DFT results

Calculations on IrO₂ in P4₂/mnm with DFT-PBEsol yield a cell volume V (6 atoms) of 62.88 Å³ and a volume per atom of 10.48 Å³.
With r2SCAN+U+rVV10, we obtain for Ca₂NiO₃Br in P4/nmm a cell volume V of 206.5 Å³, a number of atoms in the cell of 14 and a volume per atom of 14.75 Å³.
With PET-OMAD-S (machine-learned potential), we obtain for Rh3Zn2Sb in P-3m1 a cell volume V (Z = 1) of 85.53 Å³ and a volume per atom of 14.26 Å³.
With DFT-r2SCAN, we obtain for NaAg₂GeSi in I4mm a cell volume V of 197.6 Å³ and a number of formula units Z of 2.